First-principles data

Calculations on PbSb2O6-type CaSb2O6 (space group P-31m) (-4.5% biaxial strain in the (0001) plane) with PBEsol (remark: without LO-TO splitting) yield a top zone-centre optical mode of 672 cm-1.
With MS-B86bl, we obtain for tetragonal CuNiO2 (space group I4122) a DOS near E_F (about ±0.2 eV) of 0.624 states/eV per atom.
Calculations on orthorhombic Zr3Pd2N (space group Cmmm) with r²SCAN yield an interband contribution to ε_2 at 3 eV of 13 and an interband contribution to ε_2 at 5 eV of 9.3.
Calculations on monoclinic BaGa2TeO6 (space group C2/c) with r²SCAN yield an energy above the ground-state hull of 74 meV atom⁻¹, a cohesive energy per atom of 4.72 eV/atom, a density ρ of 5.32 g/cm³ and a formation energy with SOC of -2.014 eV/atom.
With HSE06, we obtain for orthorhombic CsRb2KF4 (space group Imm2) an electron effective mass of 0.57 mₑ.
Calculations on tetragonal MgInAlTe4 (space group I-4) with r²SCAN yield a refractive index for light polarized perpendicular to the c axis of 2.655 and a refractive index for light polarized along the c axis of 2.671.
With r²SCAN, we obtain for the (3 3 1) surface plane of cubic BaI2 (space group Fm-3m) a γ_surf of 0.17 J/m².
With r²SCAN, we obtain for tetragonal Zr4NbNi4P4 (space group I4/m) an unscreened free-carrier plasma energy ħω_p of 2.74 eV, a minimum unscreened plasma energy over polarizations of 2.53 eV, an energy of the lowest-lying plasmon of 19.93 eV, a solar absorptivity of the opaque material of 48 %, a luminous transmittance of a 10 nm thick film of 29 % and a width of the photon-energy range with hyperbolic dispersion of 0.00 eV.
With r2SCAN+U, we obtain for Lu2V2O7 (space group P1) a ΔH_f of -3.15 eV/atom.
With optPBE-vdW, we obtain for trigonal TiV3C2P2 (space group P3m1) an average volume per atom of 11.6 Å³/atom.
Calculations on VSb2O5 (space group Pnma) (at 300 K) with r2SCAN+U yield a median group velocity v_g of the heat carriers in the direction of maximum thermal conductivity of 1.8 km s⁻¹ and a median phonon lifetime (heat-carrying modes, κ_max direction) of 5.9 ps.
Calculations on tetragonal NiCo6Ag (space group P4/mmm) (P = 3 GPa) with PBEsol yield a calculated E_g of 0.00 eV.
Calculations on AgO (space group I41/a) with HSE06+SOC yield an intrinsic thermopower at 600 K of -177 μV/K and an intrinsic thermopower at 900 K of -99 μV/K.
With r²SCAN, we obtain for cubic Ba4AgZr3O12 (space group Im-3m) an oxygen 2p occupation number per atom of 5.1 and an occupied O 2p band center relative to the Fermi level of -2.25 eV.
Calculations on tetragonal Ir2AgB2 (space group I4/mmm) with r²SCAN yield an unscreened free-carrier plasma energy ħω_p of 5.03 eV, a minimum unscreened plasma energy over polarizations of 1.63 eV, an energy of the lowest-lying plasmon of 18.37 eV, a solar absorptivity of the opaque material of 41 %, a luminous transmittance of a 10 nm thick film of 16 % and a width of the photon-energy range with hyperbolic dispersion of 0.52 eV.
With r2SCAN with HSE06 band edges, we obtain for a magnesium dopant on a sodium site in pectolite (NaCa2Si3O8(OH)) (optimal growth conditions for forming the defect) (remark: further charges may be stable) a defect formation energy of the +1 charge state for E_F at the valence band edge of -1.82 eV and a defect formation energy of the -1 charge state for E_F at the valence band edge of 10.40 eV.
With r²SCAN, we obtain for triclinic La2Si2O7 (space group P1) (remark: signs depend on the cell's orientation) a piezoelectric constant d31 of -1.1 pC/N, a piezoelectric constant d32 of 0.8 pC/N, a piezoelectric constant d33 of 2.0 pC/N, a piezoelectric constant d34 of 4.1 pC/N, a piezoelectric constant d35 of -1.4 pC/N and a piezoelectric constant d36 of 1.1 pC/N.
Calculations on trigonal Ca2TeBr2 (space group P-3m1) with derived from diffusion Monte Carlo on cohesion (with LDA's fixed nodes) and from the RPA on formation and cohesion (on r2SCAN's orbitals) yield a cohesive-energy deficit in the random-phase approximation (RPA) of 0.33 eV/atom.
Calculations on monoclinic BaAgCrTe3 (space group P21/m) with r2SCAN+rVV10 yield a pressure derivative of the band gap of 6.3 meV/GPa, a calculated dE_g/d ln V of -0.25 eV, a calculated direct band gap deformation potential ∂E_g,dir/∂ln V of -0.25 eV, a d ln M/d ln V of 0.40 and a bulk modulus B of 40.5 GPa.
With optB88-vdW, we obtain for NiAs-type AlAs (space group P63/mmc) (-2.4% (0001) biaxial strain) a lowest optical phonon frequency at Γ (imaginary shown as negative) of 138.1 cm-1.
Calculations on orthorhombic Y2NiCu (space group Amm2) with MACE-MPA-0 (machine-learned potential) yield a Voigt–Reuss–Hill shear modulus of 25.66 GPa, an E_Hill of 68.41 GPa, a Poisson's ratio ν_H in the Hill approximation of 0.333, a longitudinal sound velocity v_l (polycrystalline) of 4.160 km s⁻¹, a polycrystalline shear wave velocity of 2.082 km s⁻¹ and a Debye temperature from elastic constants of 251.8 K.
Calculations on tetragonal Ba8AgAu5 (space group I-4) with r²SCAN yield an average net Bader charge per Ba atom of 1.14 e, an average net Bader charge per Ag atom of -1.35 e and an average net Bader charge per Au atom of -1.55 e.
Calculations on amorphous 24.7Ga<sub>2</sub>O<sub>3</sub>-38.7ZnO-28SnO<sub>2</sub>-8.7Al<sub>2</sub>O<sub>3</sub> (mol%) with r2SCAN+rVV10 (remark: a learned potential made the glass) yield a harmonic specific heat at 100 K of 0.199 J/g·K, a harmonic specific heat at 150 K of 0.295 J/g·K, a harmonic specific heat at 200 K of 0.372 J/g·K, a harmonic specific heat at 250 K of 0.430 J/g·K, a harmonic specific heat at 300 K of 0.473 J/g·K and a harmonic specific heat at 400 K of 0.530 J/g·K.
Calculations on Rb2K2OCl2 (space group I4/mmm) with r2SCAN+rVV10 yield an energy above the ground-state hull of 23 meV atom⁻¹, a cohesive energy per atom of 3.08 eV/atom and a density ρ of 2.65 g/cm³.
Calculations on orthorhombic Ba4Pd3Pt (space group Pmm2) with r²SCAN yield a wavelength of the reflectance dip of 460 nm and a reflectivity at the dip wavelength of 39 %.
Calculations on cubic Y4Pd12Zn (space group Im-3m) with r²SCAN yield a V_zz at the Y nucleus of 0.35 ×10²¹ V/m², a quadrupole asymmetry parameter for yttrium of 0.00 and a V_zz at the Zn nucleus of 0.00 ×10²¹ V/m².
With r2SCAN+U, we obtain for C-type FeP3O9 a modulus of elasticity in shear of 49 GPa and a Young's modulus of 115 GPa.
Calculations on triclinic Cu3ScO3 (space group P-1) with r2SCAN+rVV10 yield a magnetic moment of 0.00 μB/atom.
Calculations on the (1 0 0) surface plane of wurtzite-derived Zn2PN3 with r2SCAN+rVV10 yield a surface IP of 5.36 eV.
Calculations on triclinic Nd(NH2SO3)3·2H2O (space group P-1) with HSE06 (remark: 4f levels left out) yield a calculated E_g of 7.47 eV.
With r2SCAN+U+rVV10, we obtain for triclinic C12H24Ca2N6NiO24 (space group P-1) an energy above the ground-state hull of 239 meV atom⁻¹ and a density ρ of 1.99 g/cm³.
With r2SCAN+U, we obtain for Cu3Ru4O12 (space group Im-3) an unscreened free-carrier plasma energy ħω_p of 3.04 eV, an energy of the lowest-lying plasmon of 1.05 eV, a photon-energy span of the clear window above the plasmon of 0.00 eV, a solar absorptivity of the opaque material of 66 %, a luminous transmittance of a 10 nm thick film of 48 % and an average interband ε₂ between 800 and 2500 nm of 3.4.